YRu2GeSi [I4mm], +3% biaxial strain in the (001) plane; DFT-HSE06; lowest q = 0 optical phonon frequency ν$_{opt}$ (minus sign if imaginary): 120.0 1/cm
β-BaZrF$_{6}$; DFT-PBEsol; lowest q = 0 optical phonon frequency ν$_{opt}$ (minus sign if imaginary): 29.25 1/cm
Cu3Au-type PtCu$_{3}$, +1% uniaxial deformation along [110]; BLYP; lowest q = 0 optical phonon frequency ν$_{opt}$ (minus sign if imaginary): 110.7 1/cm
2H-YCuO$_{2}$, +1% (0001) biaxial strain, out-of-plane dimension fixed; DFT-PBEsol; lowest q = 0 optical phonon frequency ν$_{opt}$ (minus sign if imaginary): 40.18 1/cm; average high-frequency dielectric constant: 5.025; mean long-wavelength refractive index: 2.242; signed birefringence (n$_{ε}$ − n$_{ω}$): -0.131
Y$_{2}$AlInO$_{6}$ [Cm], (100)-plane biaxial strain: -2%; DFT-r2SCAN; lowest q = 0 optical phonon frequency ν$_{opt}$ (minus sign if imaginary): 90.05 1/cm
Ge$_{2}$STe$_{3}$ [Cm], (001)-plane biaxial strain: +0.8%; r2SCAN+D3(BJ) (remark: doubtful: a label or description may not fit the structure that was computed); lowest q = 0 optical phonon frequency ν$_{opt}$ (minus sign if imaginary): 47.18 1/cm
MgHgTe2 [C2/m]; SG4; lowest q = 0 optical phonon frequency ν$_{opt}$ (minus sign if imaginary): -25.23 1/cm
C11b Ti$_{2}$Pd, (110)-plane biaxial strain: +0.75%; DFT-r2SCAN; lowest q = 0 optical phonon frequency ν$_{opt}$ (minus sign if imaginary): 145.9 1/cm
Li$_{3}$MgO [Pm$\bar{3}$m]; DFT-PBEsol; lowest q = 0 optical phonon frequency ν$_{opt}$ (minus sign if imaginary): 159.9 1/cm
CuPt-ordered InAlP2 [R3m], at 6 GPa; DFT-PBEsol; lowest q = 0 optical phonon frequency ν$_{opt}$ (minus sign if imaginary): 60.33 1/cm; directionally averaged lattice thermal conductivity κ$_{L}$ at room temperature: 28.50 W/mK; in-plane (⊥ c) lattice thermal conductivity at room temperature: 31.45 W/mK; lattice thermal conductivity parallel to c (300 K): 22.59 W/mK; isotopically pure lattice thermal conductivity κ$_{pure}$ at room temperature, averaged over x, y and z: 28.57 W/mK
SrCa3Te2S2 [Cmmm], +0.75% biaxial strain in the (001) plane; DFT-r2SCAN; lowest q = 0 optical phonon frequency ν$_{opt}$ (minus sign if imaginary): -45.60 1/cm; average high-frequency dielectric constant: 5.143; mean long-wavelength refractive index: 2.268
AcBr$_{2}$I [Cmcm], +3% uniaxial deformation along [010]; DFT-PBEsol; lowest q = 0 optical phonon frequency ν$_{opt}$ (minus sign if imaginary): 40.15 1/cm; average high-frequency dielectric constant: 4.837; mean long-wavelength refractive index: 2.199
Nb$_{2}$VW [P4/mmm]; MACE-MPA-0 (machine-learned potential); lowest q = 0 optical phonon frequency ν$_{opt}$ (minus sign if imaginary): 111.6 1/cm
TiNbCN [P4/mmm], keeping the ZrNbCN lattice; DFT (LDA); lowest q = 0 optical phonon frequency ν$_{opt}$ (minus sign if imaginary): 192.8 1/cm
MoCl$_{6}$ [P$\bar{3}$1m], under 1.5 GPa pressure; r2SCAN+D3(BJ); lowest q = 0 optical phonon frequency ν$_{opt}$ (minus sign if imaginary): 88.03 1/cm
ZnZrPbO$_{5}$ [P$\bar{1}$]; DFT-r2SCAN; lowest q = 0 optical phonon frequency ν$_{opt}$ (minus sign if imaginary): 68.20 1/cm; average high-frequency dielectric constant: 5.356; mean long-wavelength refractive index: 2.314
InNiCu$_{2}$Sn$_{8}$ [I4/mmm]; MACE-MPA-0 (machine-learned potential); lowest q = 0 optical phonon frequency ν$_{opt}$ (minus sign if imaginary): 39.16 1/cm
Li$_{2}$BiSbSe$_{4}$ [P2/m]; rev-vdW-DF2; lowest q = 0 optical phonon frequency ν$_{opt}$ (minus sign if imaginary): 36.68 1/cm
In$_{4}$NPAs$_{2}$ [P3m1]; DFT-PBEsol; lowest q = 0 optical phonon frequency ν$_{opt}$ (minus sign if imaginary): 32.60 1/cm
Ti$_{3}$Si$_{4}$Ge$_{2}$ [C2]; PET-OMAD-S (machine-learned potential); lowest q = 0 optical phonon frequency ν$_{opt}$ (minus sign if imaginary): 95.31 1/cm
Ba$_{2}$LiAuAs$_{2}$ [P$\bar{6}$m2], (10$\bar{1}$0)-plane biaxial strain: -2%; DFT-r2SCAN; lowest q = 0 optical phonon frequency ν$_{opt}$ (minus sign if imaginary): 66.06 1/cm
Sc$_{8}$Zr$_{2}$ZnHg [I4/mmm], -1% uniaxial deformation along [110]; DFT-PBEsol; lowest q = 0 optical phonon frequency ν$_{opt}$ (minus sign if imaginary): 60.30 1/cm
K$_{2}$Ca$_{2}$AsP [P$\bar{4}$m2]; DFT-r2SCAN; lowest q = 0 optical phonon frequency ν$_{opt}$ (minus sign if imaginary): 71.17 1/cm; average high-frequency dielectric constant: 5.247; mean long-wavelength refractive index: 2.291
La$_{3}$CuAl$_{3}$Ge$_{2}$ [P$\bar{6}$2m]; DFT-PBEsol; lowest q = 0 optical phonon frequency ν$_{opt}$ (minus sign if imaginary): 71.00 1/cm; basal-plane resistivity due to electron-phonon scattering at room temperature: 80.63 μΩ cm; ρ$_{ph}$(300 K) along c: 118.7 μΩ cm; electron-phonon coupling constant λ: 0.665; electronic mean free path ℓ at room temperature: 3.046 nm